{"formula": "AgInTe2", "sg": "I-42d, No. 122", "xc": "HSEsol", "formation enthalpy [eV per atom]": -0.4, "expt.": "formation enthalpy -123 kJ/mol"}
{"formula": "Mn2TiO7", "sg": "C2221", "xc": "r²SCAN", "formation enthalpy [eV per atom]": -1.9}
{"formula": "LaTh3Cr8Si8", "sg": "P4/mmm, No. 123", "xc": "GGA-PBEsol", "formation enthalpy [eV per atom]": -0.5}
{"formula": "BiGeTe3", "sg": "P-31m, No. 162", "xc": "optB86b-vdW", "formation enthalpy [eV per atom]": -0.1}
{"formula": "Hf2Ge", "sg": "I4/mcm", "xc": "r²SCAN", "formation enthalpy [eV per atom]": -0.7}
{"formula": "MgPt6Cu", "sg": "Fm-3m, No. 225", "xc": "rSCAN", "formation enthalpy [eV per atom]": -0.4}
{"formula": "ScPtCu2", "sg": "Pmmn, No. 59", "xc": "r²SCAN", "formation enthalpy [eV per atom]": -0.6}
{"formula": "W5Sn", "sg": "Cmmm, No. 65", "xc": "SOGGA", "formation enthalpy [eV per atom]": 0.3}
{"formula": "kesterite Cu2CdGeSe4", "xc": "PET-OMAD-S (machine-learned potential)", "formation enthalpy [eV per atom]": -0.3}
{"formula": "SrZnAl2S5", "sg": "Pna2_1, No. 33", "xc": "r²SCAN", "formation enthalpy [eV per atom]": -1.4}
{"formula": "CsRbPtF6", "sg": "P-31c, No. 163", "xc": "r²SCAN", "formation enthalpy [eV per atom]": -2.3}
{"formula": "Li2W2O7", "sg": "P-1", "xc": "r2SCAN+rVV10", "formation enthalpy [eV per atom]": -2.4}
{"formula": "BaSr2CaSe4", "sg": "P2/m, No. 10", "xc": "AM05", "formation enthalpy [eV per atom]": -2.0}
{"formula": "SnNbSe4", "sg": "C2/m, No. 12", "xc": "revTPSS", "remark": "doubtful: it includes the strain energy of another functional's geometry", "formation enthalpy [eV per atom]": -0.6}
{"formula": "C16H14CoN8", "sg": "P2_1/c, No. 14", "xc": "r2SCAN+rVV10", "formation enthalpy [eV per atom]": 0.0}
{"formula": "TaNbPt3", "sg": "P4mm, No. 99", "xc": "OFR2", "remark": "doubtful: it includes the strain energy of another functional's geometry", "formation enthalpy [eV per atom]": -0.7}